Simulation summary

* Al1 As1 O3 (space group P-31m): r2SCAN+rVV10 unit cell volume 155.0 Å³, number of atoms in the cell 10, volume per atom 15.50 Å³
* TlSe-type TlInSe<sub>2</sub>: revPBE+D3 unit cell volume (16 atoms) 437.0 Å³
* Co8 Sn4 Ti3 V1 (space group Pm-3m): MACE-MPA-0 (machine-learned potential) unit cell volume (Z = 1) 220.6 Å³, volume per atom 13.78 Å³
* Pb2 Pd2 Y1 (space group I4/mmm): PBEsol unit cell volume (10 atoms) 232.3 Å³, volume per atom 23.23 Å³
* Mn8 O33 Sb16 (space group Pm): r2SCAN+U unit cell volume (Z = 1) 922.3 Å³, volume per atom 16.18 Å³
* matlockite-type PbFBr: PBE unit cell volume (6 atoms) 142.3 Å³
* InGaAs2 (space group Cm): PET-MAD-S 1.6 (machine-learned potential) unit cell volume 612.8 Å³, number of atoms in the cell 24, volume per atom 25.53 Å³
* Cu4Al3GaO8 (space group C2/m): r2SCAN unit cell volume 325.5 Å³, number of formula units Z 2
* HgZn3O4 (space group Pmn21): r2SCAN unit cell volume 208.8 Å³, number of formula units Z 2
* Ga1 Sb2 Tl1 (space group P4/mmm): PBEsol unit cell volume (4 atoms) 101.3 Å³
* H1 K1 S1 (space group P2<sub>1</sub>/m): PBEsol unit cell volume 132.7 Å³, number of formula units Z 2
* LaMn6O12 (space group R-3): r2SCAN+U unit cell volume (hexagonal axes, 57 atoms) 596.2 Å³, volume per atom 10.46 Å³
* MgCuAu2 (space group Fm-3m): r2SCAN unit cell volume (Z = 4) 253.0 Å³
* Ag1 Sr2 Zn1 (space group Fm-3m): r2SCAN unit cell volume (16 atoms) 472.0 Å³
* Al2STeSe (space group Cc): SCAN+rVV10 unit cell volume 525.8 Å³, number of formula units Z 4
* Ba1 La1 O6 Ru1 Sr1 (space group R3): HSE06 (remark: not the ground state) unit cell volume (hexagonal axes, 30 atoms) 453.3 Å³
* Co1 Cu1 Er1 (space group Imma): PBEsol unit cell volume 178.6 Å³, number of atoms in the cell 12
* Hf1 N3 Nb2 (space group P-6m2): HSE06 unit cell volume 129.5 Å³, number of formula units Z 2, volume per atom 10.79 Å³
* O3 S1 Sr4 (space group Pm-3m): PET-OMAD-S (machine-learned potential) unit cell volume 157.8 Å³, number of atoms in the cell 8
* zinc blende ZnSe: PET-OMat-S+D3(BJ) (machine-learned potential) unit cell volume 181.4 Å³, number of atoms in the cell 8
* As1 In2 P1 (space group R-3m): GFN1-xTB (tight binding) unit cell volume (hexagonal axes) 673.3 Å³, number of formula units Z 6
* parakeldyshite (Na<sub>2</sub>ZrSi<sub>2</sub>O<sub>7</sub>) (space group P-1): r2SCAN unit cell volume 297.8 Å³, number of formula units Z 2
* CuVO3 (space group Pnma): r2SCAN+rVV10 unit cell volume 206.8 Å³, number of formula units Z 4
* Ge1 Pb9 Sn6 (space group R3m): PET-MAD-S 1.6 (machine-learned potential) unit cell volume (hexagonal axes, 48 atoms) 1825 Å³, volume per atom 38.02 Å³
* body-centered cubic Li: WC unit cell volume (2 atoms) 40.59 Å³
* Al1 Ge2 Na1 O6 (space group R3): r2SCAN unit cell volume (hexagonal axes, 30 atoms) 285.6 Å³, volume per atom 9.520 Å³
* CsRb2KS2 (space group P-4m2): r2SCAN unit cell volume 236.5 Å³, number of formula units Z 1
* ordered AsGa<sub>0.5</sub>Al<sub>0.5</sub>N<sub>2</sub> (space group P3m1): PBE unit cell volume (8 atoms) 120.8 Å³
* Sc1 Zr1 (space group Pm-3m): r2SCAN unit cell volume (Z = 1) 47.22 Å³
* Ga1 O3 Sc1 (space group R-3c): PBEsol unit cell volume (hexagonal axes) 344.4 Å³, number of formula units Z 6
* Co1 Cu1 Ni2 (space group C2/m): PET-OMat-S (machine-learned potential) unit cell volume (8 atoms) 88.18 Å³
* La12Y11AlO24(O2)12 (space group Cm): r2SCAN unit cell volume (144 atoms) 2017 Å³